According to r2SCAN, CNb2Sb MAX phase (No. 194) has an elastic constant (C11) of 258 GPa, an elastic constant (C12) of 112 GPa, an elastic constant (C13) of 149 GPa, an elastic constant (C33) of 287 GPa and an elastic constant (C44) of 118 GPa.
According to r2SCAN, MnNi4 (No. 71) has an elastic constant (C11) of 311 GPa, an elastic constant (C12) of 174 GPa, an elastic constant (C13) of 72.2 GPa, an elastic constant (C22) of 253 GPa, an elastic constant (C23) of 156 GPa and an elastic constant (C33) of 329 GPa.
According to r2SCAN, BaGaF5 (P212121) has an elastic constant (C44) of 24.8 GPa, an elastic constant (C55) of 24.5 GPa and an elastic constant (C66) of 40.3 GPa.
According to r2SCAN, N3TaYZr (No. 11) has an elastic constant (C44) of 157 GPa, an elastic constant (C55) of 115 GPa, an elastic constant (C66) of 124 GPa, an elastic constant (C15) of 15.9 GPa, an elastic constant (C25) of -11.0 GPa and an elastic constant (C35) of 4.3 GPa.
According to r2SCAN, BaAuSn3 (I4mm) has an elastic constant (C11) of 81.4 GPa, an elastic constant (C12) of 46.7 GPa, an elastic constant (C13) of 40.1 GPa, an elastic constant (C33) of 87.2 GPa, an elastic constant (C44) of 27.2 GPa and an elastic constant (C66) of 21.1 GPa.
According to r2SCAN, NdB3O6 (C2/c) has an elastic constant (C11) of 197 GPa, an elastic constant (C12) of 81.4 GPa, an elastic constant (C13) of 113 GPa, an elastic constant (C22) of 254 GPa, an elastic constant (C23) of 120 GPa and an elastic constant (C33) of 226 GPa.
According to r2SCAN+rVV10, BiIn3Se (No. 11) has an elastic constant (C46) of -0.3 GPa.
At the r2SCAN level, CuLa2Mg4Pt (No. 38) shows an elastic constant (C44) of 27.6 GPa, an elastic constant (C55) of 31.4 GPa and an elastic constant (C66) of 50.3 GPa.
At the r2SCAN level, Ir2La4Ru (No. 12) shows an elastic constant (C44) of 18.9 GPa, an elastic constant (C55) of 25.1 GPa, an elastic constant (C66) of 16.2 GPa, an elastic constant (C15) of 11.7 GPa, an elastic constant (C25) of -8.3 GPa and an elastic constant (C35) of 9.0 GPa.
At the r2SCAN level, NdO9Ta3 (No. 11) shows an elastic constant (C46) of -2.8 GPa.
At the r2SCAN level, AlPdZr (No. 189) shows an elastic constant (C11) of 230 GPa, an elastic constant (C12) of 89.8 GPa, an elastic constant (C13) of 124 GPa, an elastic constant (C33) of 180 GPa and an elastic constant (C44) of 84.9 GPa.
At the r2SCAN level, AuFePd2 (No. 123) shows an elastic constant (C11) of 219 GPa, an elastic constant (C12) of 127 GPa, an elastic constant (C13) of 159 GPa, an elastic constant (C33) of 196 GPa, an elastic constant (C44) of 75.8 GPa and an elastic constant (C66) of 50.9 GPa.